| formula | space group | functional | surface energy [J/m²] | work function [eV] |
|---|---|---|---|---|
| Sr3GdAl8 | R3m | r2SCAN+rVV10, for its lowest face | 0.92 | 2.53 |